DFT results

With r²SCAN, we obtain for hexagonal sodium beryllium antimonide NaBeSb [#194] a cell volume of 138.7 Å³ and a number of atoms in the cell of 6. Calculations on monoclinic Tb-Mn-Fe-Al compound TbMn2FeAl9 [#12] with GGA-PBE yield a unit-cell volume (Z = 2) of 393.1 Å³ and a volume per atom of 15.12 Å³. With r²SCAN, we obtain for Y2Ni2In [Cmmm] a cell volume (Z = 2) of 203.4 Å³. Calculations on CsYZnSe3 [Cmcm] with GGA-PBEsol yield a volume of the conventional unit cell of 700.1 Å³ and a number of formula units Z of 4. With r2SCAN+D4, we obtain for trigonal Bi2PtTe2Se3 [#164] a unit-cell volume (Z = 1) of 225.8 Å³ and a volume per atom of 28.22 Å³. With r²SCAN, we obtain for monoclinic hafnium titanium nitride Hf7Ti5N16 [#6] a unit cell volume of 314.3 Å³ and a number of formula units Z of 1. With r²SCAN, we obtain for orthorhombic silver gold silicide Ag2Au8Si [#44] a volume of the conventional unit cell of 390.1 Å³ and a number of atoms in the cell of 22. Calculations on tetragonal Ag2CdI4 [#121] with r²SCAN yield a unit cell volume (Z = 2) of 539.7 Å³. Calculations on tetragonal AgAlSiS4 [#82] with MS0 yield a unit cell volume (Z = 2) of 311.3 Å³. Calculations on RbNa5S6 [Amm2] with DFT-LDA yield a unit cell volume (Z = 2) of 542.8 Å³. Calculations on TaAu3 [I4/mmm] with r²SCAN yield a cell volume V (Z = 2) of 137.9 Å³ and a volume per atom of 17.24 Å³. With PET-MAD-S 1.6+D3(BJ) (machine-learned potential), we obtain for rhombohedral CClN [#160] a unit cell volume (hexagonal axes, Z = 3) of 177.3 Å³. Calculations on monoclinic Sb3GaSe2S2Te2 [#8] with rev-vdW-DF2 yield a unit-cell volume of 542.9 Å³ and a number of formula units Z of 2. Calculations on Ru2MoGa [Fm-3m] with r²SCAN yield a cell volume (Z = 4) of 226.4 Å³. With HSE, we obtain for tetragonal magnesium cadmium zinc sulfide MgCd6ZnS8 [#111] a unit cell volume of 390.1 Å³ and a number of formula units Z of 1. Calculations on trigonal niobium tungsten sulfide NbW2S8 [#164] with rev-vdW-DF2 yield a cell volume V of 262.0 Å³ and a number of formula units Z of 1. Calculations on orthorhombic ordered Sn0.5Ge0.5Pb4 [#44] with WC yield a unit-cell volume (20 atoms) of 786.8 Å³ and a volume per atom of 39.34 Å³. Calculations on hexagonal Gd-Ir-Be compound GdIr3Be2 [#191] with r²SCAN yield a cell volume of 87.18 Å³ and a number of atoms in the cell of 6. Calculations on corundum-type Ir2O3 with SCAN+rVV10 yield a cell volume V (hexagonal axes) of 328.1 Å³ and a number of atoms in the cell of 30. With PET-OMat-S+D3(BJ) (machine-learned potential), we obtain for monoclinic GaIn2BP4 [#6] a cell volume V (8 atoms) of 159.3 Å³ and a volume per atom of 19.91 Å³. Calculations on triclinic RbAsBrF3 [#2] with r²SCAN yield a unit cell volume of 263.6 Å³ and a number of formula units Z of 2. Calculations on hexagonal scandium zirconium rhenium telluride Sc3Zr3ReTe2 [#189] with r²SCAN yield a unit cell volume of 200.7 Å³ and a number of atoms in the cell of 9. Calculations on tetragonal Ag2HgSiTe4 [#121] with DFT-LDA yield a cell volume V of 471.7 Å³ and a number of formula units Z of 2. With AM05, we obtain for tetragonal NaAg3Cl3Br [#123] a unit-cell volume of 174.1 Å³ and a number of formula units Z of 1.